* Mg$_{5}$ZnIn$_{6}$ (space group Immm, #71): r²SCAN nearest neighbours (Mg–In) 3.06 Å, nearest neighbours (Mg–Zn) 3.08 Å